Calculated properties

Within HSE06, ferric orthophosphate [C222$_1$] is found to have a computed band gap of 4.29 eV.

Within r2SCAN+rVV10 shifted to the HSE06 gap, C$_8$H$_8$Cl$_2$CoN$_2$S$_2$ [C2/c] is found to have a refractive index in the long-wavelength limit of 1.92, an electronic dielectric constant of 3.70, a refractive index at 589 nm of 2.01, an optical birefringence (λ → ∞) of 0.458, a Δn(589 nm) of 0.577 and an Abbe number of 10.

Co$_3$Al$_3$Si$_4$ [Im-3m] was studied in r²SCAN, where its average QTAIM charge of Co equals -2.22 e, its average QTAIM charge of Al equals 1.78 e and its average QTAIM charge of Si equals 0.34 e.

Within r2SCAN+SOC, mobile electrons in palladium(II) sulfite [P2$_1$/m] (remark: The undoped crystal's own electrons and holes change the coefficient by 10 μV/K or more up to 10¹⁸ per cm³ at 900 K, and the second set's often at heavier doping and lower temperature too. Those values hang on the gap, and on giving electrons and holes the same relaxation time. r2SCAN usually makes a gap too narrow. HSE06 gives these bands a gap of 2.38 eV) is found to have a thermoelectric power (TEP) at 900 K with doping of 1e+18 per cubic centimetre of -594 μV/K, a thermoelectric power (TEP) at 900 K with doping of 1e+19 per cubic centimetre of -454 μV/K, a thermoelectric power (TEP) at 900 K with doping of 1e+20 per cubic centimetre of -259 μV/K and a thermoelectric power (TEP) at 900 K with doping of 1e+21 per cubic centimetre of -102 μV/K.